Calculated properties

## CeCl6F2 [P-1]
r²SCAN+rVV10 results
energy above the convex hull: 75 meV atom⁻¹
cohesion energy: 3.33 eV atom⁻¹
volumetric mass density: 3.02 g/cm3

## RbLa2NbO6 [No. 12], at a temperature of 300 K
r²SCAN results
50% quantile of the κL-weighted phonon frequency distribution: 51 1/cm
90% quantile of the κL-weighted phonon frequency distribution: 140 1/cm

## RbTlUCl6 [P-31c]
r²SCAN+U results
energy above the convex hull: 19 meV atom⁻¹
volumetric mass density: 3.67 g/cm3

## NaErO2 [No. 15], substitutional thulium on the sodium site, Wyckoff position 4e (0, 0.82, 0.25), at the chemical potential limit most favorable to the defect
r²SCAN with HSE06 band edges results
remark: further charges may be stable
formation energy (charge +2, Fermi level at VBM): -6.92 eV

## La2FeCoSi2 [No. 115]
r²SCAN results
density of states at the Fermi energy: 0.46 per eV per atom

## SrRuAgP [P4/nmm]
r²SCAN results
cell volume per atom: 21.8 A^3/atom

## K4CdBi2 [R-3m]
PBEsol results
minimum optical phonon frequency ω_min at the Γ point (imaginary modes negative): 19.38 1/cm

## SrYZn [No. 129]
MACE-MPA-0 (machine-learned potential) results
minimum optical phonon frequency ω_min at the Γ point (imaginary modes negative): 65.81 1/cm

## Lu3BiO3 [No. 12], p-type transport
r²SCAN with spin–orbit coupling results
remark: The undoped crystal's own electrons and holes change the coefficient by 10 μV/K or more up to 10¹⁸ per cm³ at 300 K, up to 10¹⁹ at 600 K and up to 10²⁰ at 900 K, and the second set's often at heavier doping and lower temperature too. Those values hang on the gap, and on giving electrons and holes the same relaxation time. r2SCAN usually makes a gap too narrow. HSE06 gives these bands a gap of 0.48 eV
thermopower at 300 K for a doping level of 1e+18 cm⁻³: 463 uV/K
thermopower at 300 K for a doping level of 1e+19 cm⁻³: 321 uV/K
thermopower at 300 K for a doping level of 1e+20 cm⁻³: 140 uV/K
thermopower at 300 K for a doping level of 1e+21 cm⁻³: 28 uV/K

## K2Mg5Pb3 [I4/mmm]
r²SCAN results
DOS at EF with SOC: 0.17 per eV per atom

## Hg3Se2S [No. 9]
r²SCAN with spin–orbit coupling results
remark: The undoped crystal's own electrons and holes change the coefficient by 10 μV/K or more up to 10¹⁹ per cm³ at 300 K, up to 10²⁰ at 600 K and up to 10²⁰ at 900 K, and the second set's often at heavier doping and lower temperature too. Those values, of which some even have their sign reversed, hang on the gap, and on giving electrons and holes the same relaxation time. r2SCAN can close a real gap. HSE06 gives these bands no gap
undoped Seebeck coefficient at 300 K: -54 uV/K
undoped Seebeck coefficient at 600 K: -43 uV/K
undoped Seebeck coefficient at 900 K: -34 uV/K

## disodium manganese diphosphate [No. 2], (1 0 0) surface, O termination above MnO
r²SCAN+U results
sphere-integrated magnetic moment of the topmost manganese atoms: 4.08 μB

## SrB2PtO6 [No. 148]
r²SCAN results
minimum optical phonon frequency ω_min at the Γ point (imaginary modes negative): 120.6 1/cm
average electronic part of the relative permittivity: 4.102
direction-averaged n(0): 2.025
birefringence (ne − no): -0.357

## LuScO2 [No. 166]
r²SCAN results
⟨q_Bader⟩(Lu): 2.16 e
⟨q_Bader⟩(Sc): 0.81 e
⟨q_Bader⟩(O): -1.49 e

## NiPd3Ga4 [No. 146]
r²SCAN results
n(Ga 4p) per atom summed over filled states: 2.1
gallium 4p band centre (filled states only, Fermi level at zero): -3.98 eV

## Fm-3m LaSb(100) on Fm-3m ZrN(100)
r²SCAN+rVV10 results
interfacial work of separation: 1.37 J/m2
shortest distance across the interface: 2.84 Å
Φ(LaSb) − Φ(ZrN): 1.69 eV